r2SCAN gives NiSrP2 [Cmcm] an unsigned quadrupole coupling constant (QCC) of Ni of 8.18 MHz and a frequency of the uppermost Ni NQR line of 4.11 MHz.
r²SCAN+rVV10 gives InLaCl4 [Pnma] an unsigned quadrupole coupling constant (QCC) of In of 25.4 MHz and a frequency of the uppermost In NQR line of 3.99 MHz.
r²SCAN+rVV10 gives C18H15ClN2O2S [P-1] an unsigned quadrupole coupling constant (QCC) of Cl of 69.2 MHz and a frequency of the uppermost Cl NQR line of 34.7 MHz.
r2SCAN predicts that NaBC4N4 [Fd-3m] has an unsigned quadrupole coupling constant (QCC) of N of 4.25 MHz and a frequency of the uppermost N NQR line of 3.19 MHz.
r2SCAN gives SnMnZr [P6_3/mmc] an unsigned quadrupole coupling constant (QCC) of Mn of 32.9 MHz, a frequency of the uppermost Mn NQR line of 9.86 MHz, an electric field gradient Vzz at Sn of 10.9 ×10²¹ V/m² and a (Vxx − Vyy)/Vzz at the Sn site of 0.00.
r2SCAN gives BiCa2O4 [Pbam] an unsigned quadrupole coupling constant (QCC) of Bi of 224 MHz and a frequency of the uppermost Bi NQR line of 34.9 MHz.
r²SCAN+rVV10 gives TaHf2Te6 [C2/m] an unsigned quadrupole coupling constant (QCC) of Ta of 1317 MHz and a frequency of the uppermost Ta NQR line of 277 MHz.
r2SCAN predicts that Y4Ga2O [I4/mmm] has an unsigned quadrupole coupling constant (QCC) of O of 2.89 MHz and a frequency of the uppermost O NQR line of 0.866 MHz.
r²SCAN+U gives KNiH9C2O10 [P-1] an unsigned quadrupole coupling constant (QCC) of Ni of 3.68 MHz, a frequency of the uppermost Ni NQR line of 2.01 MHz, an electric field gradient Vzz at C of 2.86 ×10²¹ V/m² and a (Vxx − Vyy)/Vzz at the C site of 0.37.
r²SCAN+rVV10 predicts that Rb2C6O4Br2·2H2O [P21/c] has an unsigned quadrupole coupling constant (QCC) of Br of 550 MHz and a frequency of the uppermost Br NQR line of 275 MHz.
r²SCAN+rVV10 predicts that AcMgRbBr6 [P-31c] has an unsigned quadrupole coupling constant (QCC) of Mg of 0.726 MHz, a frequency of the uppermost Mg NQR line of 0.218 MHz, an electric field gradient Vzz at Ac of 11.2 ×10²¹ V/m², a (Vxx − Vyy)/Vzz at the Ac site of 0.00, an electric field gradient Vzz at Br of -8.50 ×10²¹ V/m² and a (Vxx − Vyy)/Vzz at the Br site of 0.86.
r2SCAN gives ZnAuPtMn [P4mm] an unsigned quadrupole coupling constant (QCC) of Zn of 3.65 MHz and a frequency of the uppermost Zn NQR line of 1.10 MHz.
r2SCAN predicts that V4InGaN2 [P-6m2] has an unsigned quadrupole coupling constant (QCC) of Ga of 60.4 MHz, a frequency of the uppermost Ga NQR line of 30.2 MHz, an electric field gradient Vzz at N of -0.15 ×10²¹ V/m², a (Vxx − Vyy)/Vzz at the N site of 0.00, an unsigned quadrupole coupling constant (QCC) of N of 0.072 MHz and a frequency of the uppermost N NQR line of 0.054 MHz.
r2SCAN gives Al3MnSc2 [R-3m] an unsigned quadrupole coupling constant (QCC) of Mn of 6.71 MHz, a frequency of the uppermost Mn NQR line of 1.97 MHz, an electric field gradient Vzz at Al of -1.90 ×10²¹ V/m², a (Vxx − Vyy)/Vzz at the Al site of 0.05, an unsigned quadrupole coupling constant (QCC) of Al of 6.75 MHz and a frequency of the uppermost Al NQR line of 2.02 MHz.
r²SCAN+rVV10 predicts that SnZn2Ba2As4 [C2/m] has an unsigned quadrupole coupling constant (QCC) of Zn of 12.0 MHz, a frequency of the uppermost Zn NQR line of 3.38 MHz, an electric field gradient Vzz at Sn of 6.88 ×10²¹ V/m² and a (Vxx − Vyy)/Vzz at the Sn site of 0.16.
r2SCAN gives Ta2AmRb2O7 [I4/mmm] an unsigned quadrupole coupling constant (QCC) of Ta of 1545 MHz and a frequency of the uppermost Ta NQR line of 331 MHz.
r2SCAN predicts that Cu4SrSbP2 [P4/mmm] has an unsigned quadrupole coupling constant (QCC) of Cu of 18.3 MHz, a frequency of the uppermost Cu NQR line of 9.16 MHz, an electric field gradient Vzz at Sb of -7.44 ×10²¹ V/m², a (Vxx − Vyy)/Vzz at the Sb site of 0.00, an unsigned quadrupole coupling constant (QCC) of Sb of 97.7 MHz and a frequency of the uppermost Sb NQR line of 29.3 MHz.
r2SCAN predicts that spinel Cu2GeO4 [I41/amd] has an unsigned quadrupole coupling constant (QCC) of Ge of 2.50 MHz, a frequency of the uppermost Ge NQR line of 0.417 MHz, an electric field gradient Vzz at O of 10.5 ×10²¹ V/m², a (Vxx − Vyy)/Vzz at the O site of 0.68, an unsigned quadrupole coupling constant (QCC) of O of 6.50 MHz and a frequency of the uppermost O NQR line of 1.81 MHz.
r²SCAN+rVV10 gives CuK2As [Cmcm] an unsigned quadrupole coupling constant (QCC) of Cu of 47.1 MHz, a frequency of the uppermost Cu NQR line of 23.6 MHz, an electric field gradient Vzz at As of 1.21 ×10²¹ V/m², a (Vxx − Vyy)/Vzz at the As site of 0.61, an unsigned quadrupole coupling constant (QCC) of As of 9.06 MHz and a frequency of the uppermost As NQR line of 4.80 MHz.
r2SCAN predicts that La2Ni4InSn3 [P-4m2] has an unsigned quadrupole coupling constant (QCC) of In of 118 MHz and a frequency of the uppermost In NQR line of 19.7 MHz.
r2SCAN predicts that Lu2CaK7B15O30 [R32] has an unsigned quadrupole coupling constant (QCC) of Lu of 615 MHz and a frequency of the uppermost Lu NQR line of 132 MHz.
r²SCAN+U gives Sr2Co(SeO3)2Cl2 [P21/c] an unsigned quadrupole coupling constant (QCC) of Co of 84.9 MHz, a frequency of the uppermost Co NQR line of 16.3 MHz, an electric field gradient Vzz at Se of -35.4 ×10²¹ V/m², a (Vxx − Vyy)/Vzz at the Se site of 0.11, an electric field gradient Vzz at Cl of 6.58 ×10²¹ V/m² and a (Vxx − Vyy)/Vzz at the Cl site of 0.65.
r²SCAN+U predicts that BiCrO3 [R-3c] has an unsigned quadrupole coupling constant (QCC) of Cr of 2.52 MHz, a frequency of the uppermost Cr NQR line of 1.26 MHz, an electric field gradient Vzz at O of 2.56 ×10²¹ V/m², a (Vxx − Vyy)/Vzz at the O site of 0.18, an unsigned quadrupole coupling constant (QCC) of O of 1.58 MHz and a frequency of the uppermost O NQR line of 0.471 MHz.
r2SCAN predicts that TiCuBaS3 [Cmcm] has an unsigned quadrupole coupling constant (QCC) of Cu of 1.61 MHz, a frequency of the uppermost Cu NQR line of 0.812 MHz, an electric field gradient Vzz at Ti of 5.43 ×10²¹ V/m², a (Vxx − Vyy)/Vzz at the Ti site of 0.87, an unsigned quadrupole coupling constant (QCC) of Ti of 32.4 MHz and a frequency of the uppermost Ti NQR line of 6.38 MHz.
r2SCAN gives Pt6CoMo [C2/m] an unsigned quadrupole coupling constant (QCC) of Co of 34.2 MHz and a frequency of the uppermost Co NQR line of 7.23 MHz.
r2SCAN gives Ag4BrClF2 [Pmmn] an unsigned quadrupole coupling constant (QCC) of Cl of 16.4 MHz, a frequency of the uppermost Cl NQR line of 8.81 MHz, an electric field gradient Vzz at F of 6.94 ×10²¹ V/m² and a (Vxx − Vyy)/Vzz at the F site of 0.07.
r2SCAN gives Ti3N [R-3c] an unsigned quadrupole coupling constant (QCC) of N of 0.152 MHz and a frequency of the uppermost N NQR line of 0.114 MHz.
r2SCAN predicts that Au3Pd3Hf2 [R32] has an unsigned quadrupole coupling constant (QCC) of Pd of 121 MHz and a frequency of the uppermost Pd NQR line of 36.2 MHz.
r2SCAN predicts that Hf2BBi [R-3m] has an unsigned quadrupole coupling constant (QCC) of B of 0.058 MHz, a frequency of the uppermost B NQR line of 0.029 MHz, an electric field gradient Vzz at Bi of -60.0 ×10²¹ V/m², a (Vxx − Vyy)/Vzz at the Bi site of 0.00, an unsigned quadrupole coupling constant (QCC) of Bi of 613 MHz and a frequency of the uppermost Bi NQR line of 102 MHz.
r2SCAN predicts that BiIn4Au3Sr2 [P-4m2] has an unsigned quadrupole coupling constant (QCC) of Bi of 373 MHz and a frequency of the uppermost Bi NQR line of 62.2 MHz.
r2SCAN predicts that InRuLa [C2/m] has an unsigned quadrupole coupling constant (QCC) of Ru of 185 MHz, a frequency of the uppermost Ru NQR line of 51.5 MHz, an electric field gradient Vzz at In of 16.0 ×10²¹ V/m², a (Vxx − Vyy)/Vzz at the In site of 0.52, an unsigned quadrupole coupling constant (QCC) of In of 300 MHz and a frequency of the uppermost In NQR line of 48.8 MHz.
r2SCAN gives Ni4ZrSc2Ge2Si2 [Immm] an unsigned quadrupole coupling constant (QCC) of Zr of 4.98 MHz, a frequency of the uppermost Zr NQR line of 1.41 MHz, an electric field gradient Vzz at Ni of -2.59 ×10²¹ V/m², a (Vxx − Vyy)/Vzz at the Ni site of 0.40, an unsigned quadrupole coupling constant (QCC) of Ni of 10.1 MHz and a frequency of the uppermost Ni NQR line of 5.20 MHz.